compound & space group & method & result \\
\hline
SnSi2CO8 & C2 & DFT-LDA & unit-cell volume (24 atoms) 271.1 Å³ \\
hexagonal Co3Pd & P-6m2, No. 187 & SevenNet-0 (machine-learned potential) & unit-cell volume (4 atoms) 49.27 Å³ \\
Ca3Y5Cu2Zn2 & Pm & r²SCAN & unit-cell volume (12 atoms) 318.1 Å³ \\
delafossite AgFeO2 & R-3m & r²SCAN+U & unit-cell volume (hexagonal axes, Z = 3) 149.8 Å³; volume per atom 12.48 Å³ \\
monoclinic In2Te3 (indium sesquitelluride) & C2/m, No. 12 & r²SCAN+rVV10 & unit-cell volume 730.6 Å³; number of formula units Z 4 \\
tetragonal Ti5Ru3 & P4/mmm, No. 123 & HSE & unit-cell volume 118.4 Å³; number of atoms in the cell 8 \\
Pb3Se4 & P21 & r²SCAN+rVV10 & unit-cell volume 1207 Å³; number of atoms in the cell 42; volume per atom 28.74 Å³ \\
NiSO4 & Cmcm & HSEsol & unit-cell volume (Z = 4) 250.1 Å³ \\